Calculated properties

* Rh$_3$Zn$_2$Sb (P$\bar{3}$m1): DFT-r2SCAN cell volume per atom 14.5 Å³ per atom
* MAX-phase Nb$_2$GeC: DFT-r2SCAN cell volume per atom 14.3 Å³ per atom